- AuScTe2 (space group P-421m): r2SCAN+rVV10 bulk over shear modulus 2.21, longitudinal sound speed 3.40 km/s, transverse sound speed 1.81 km/s, mean sound speed 2.02 km/s, Debye temperature 204 K, minimum lattice thermal conductivity 0.45 W/(m K)